Calculated properties

| Crystal | Space group | System | Method | Remark | Result |
|---|---|---|---|---|---|
| platinum(IV) selenide | #62 | - | DFT-r2SCAN | - | minimum Pt–Se interatomic distance 2.51 Å |
| L12 Pt3Ag | - | uniaxial [110] strain of -0.5% | SCAN | - | ⟨v_F⟩ 4.206 10⁵ m/s |
| SrY3Rh8 | #160 | - | DFT-r2SCAN | - | DOS(E_F) 0.54 per eV per atom |
| Pr2Mn3Cu9P7 | #174 | - | DFT-r2SCAN | - | P 3p orbital occupancy per atom 4.2; mean energy of the filled phosphorus 3p states measured from the Fermi level -4.58 eV |
| C8H24F6N2Tc | #148 | - | r2SCAN+rVV10 | - | B_0 18 GPa |
| K3PaTa2O9 | P-3m1 | - | DFT-r2SCAN | - | computed smallest direct gap including spin–orbit coupling (SOC) 3.30 eV |
| Cu3Ge(001)/LaS(100) interface | - | - | r2SCAN+rVV10 | - | W_sep 1.81 J/m^2; shortest interatomic distance across the interface 2.57 Å; Φ(film) − Φ(substrate) 2.67 eV |
| InGaP (25% In)–AlGaAs (6.25% Al) heterointerface on GaAs(001) | - | - | HSE06 with spin–orbit coupling | - | conduction band offset E_c(second layer) − E_c(first layer) -0.210 eV; valence band offset E_v(first layer) − E_v(second layer) -0.335 eV; computed bandgap of the first layer 1.919 eV; computed bandgap of the second layer 1.373 eV |
| interface between Ag(111) and wurtzite-type GaN(10−10) | - | - | r2SCAN+rVV10 | this method failed its lab check | W_sep 1.46 J/m^2; work of adhesion (capped at twice the metal surface energy) 1.46 J/m^2; equilibrium contact angle 80 deg |
| TaPt2Zn2 | #65 | - | DFT-r2SCAN | - | DOS(E_F) 0.31 per eV per atom |
| Sr2Au4ZnSi3 | #115 | neutral Si-on-Au antisite defect (Si_{Au}) (site 1 of 3), supercell of 30 atoms | DFT-PBEsol | - | N(E) within ~0.4 eV of E_F 0.379 states/eV per atom |
| MgSn5Te6 | #12 | absolute temperature 300 K | r2SCAN+rVV10 | - | median MFP of heat-carrying phonons 10 nm; thermal-conductivity-weighted median phonon group velocity 1.5 km/s; median τ of heat-carrying phonons 4.9 ps |